Calculated properties

Compound	Space group	Case	Theory	Remark	Result
tausonite (SrTiO₃)	-	Ni_{Sr}, defect formation energy minimized over growth conditions	r2SCAN with HSE06 band edges	The perfect crystal gains by a distortion that a defect or a carrier set off in another calculation, so it is probably unstable at 0 K, and these numbers are for the undistorted form	formation energy with Fermi level at valence band top (charge +2) -0.59 eV; formation energy with Fermi level at valence band top (charge +1) 0.05 eV; formation energy with Fermi level at valence band top (charge 0) 1.65 eV; formation energy with Fermi level at valence band top (charge -1) 4.49 eV; formation energy with Fermi level at valence band top (charge -2) 8.15 eV
Na₂CaVO(PO₄)₂	Pnma, No. 62	temperature: 300 K	r2SCAN+U	-	lattice thermal conductivity within one 100 nm grain (a) 2.0 W/(m K); lattice thermal conductivity within one 100 nm grain (b) 2.5 W/(m K); lattice thermal conductivity within one 100 nm grain (c) 1.8 W/(m K)
AgBC₄N₄	P4̄3m, No. 215	at a pressure of 6 GPa	B1WC	-	calculated smallest direct gap 5.769 eV
PdTiTe₂	P2₁/c, No. 14	-	r2SCAN+rVV10	-	mean Bader charge (Pd) -0.58 e; mean Bader charge (Ti) 1.49 e; mean Bader charge (Te) -0.45 e
Sn₃MoF₉	Cc, No. 9	-	r2SCAN+U shifted to the HSE06 gap	-	refractive index at long wavelengths 1.72; electronic permittivity 2.94; refractive index at 589 nm 1.78; birefringence at long wavelengths 0.078; birefringence at 589 nm 0.119; Abbe number 14
Fm-3m Pt(110) on Fm-3m Co2FeAl(110)	-	-	r2SCAN+rVV10	-	work of separation 4.87 J/m²; shortest distance across 2.46 Å; contact potential 0.566 eV
Bi3Al5O12	Ia-3d	Cr on Al's site, site 24d at 0.38 0 0.25	HSE06	-	transition level above valence band (0/-1) 2.73 eV; transition level below conduction band (0/-1) 1.63 eV; transition level above valence band (-1/-3) 3.74 eV; transition level below conduction band (-1/-3) 0.62 eV
MnCo₈	I4/mmm, No. 139	-	r2SCAN + spin-orbit coupling	-	spin magnetisation 2.10 T
AuCuIn₄	P4/mmm, No. 123	-	PET-MAD-S 1.6 (machine-learned potential)	-	shear modulus (Hill average) 21.23 GPa; Young's modulus (Hill average) 57.24 GPa; elastic constant C11 91.40 GPa; elastic constant C12 45.59 GPa; elastic constant C13 50.87 GPa; elastic constant C33 86.82 GPa
Sc₂MgCrC	P4/mmm, No. 123	-	r²SCAN	-	colour CIELAB (L*) 75; colour CIELAB (a*) -1; colour CIELAB (b*) 1; colour CIELAB (C*) 2
Cs₂KSn₂Br₇	I4/mmm, No. 139	-	r2SCAN+rVV10	-	electron density of states mass 0.81 m_e; effective density of conduction states at 300 K 1.8e+19 per cm³; distance to the next conduction band 0.00 eV; hole mass 0.17 m_e; hole density of states mass 0.45 m_e; effective density of valence states at 300 K 7.7e+18 per cm³
HfMnAuRh	F4̄3m, No. 216	-	WC	-	density of states within about 0.2 eV of the Fermi level 0.723 states/eV per atom; mean Fermi velocity 5.149 10⁵ m/s; spin polarisation near the Fermi level -21.86 %; largest spin moment on one atom 3.890 μB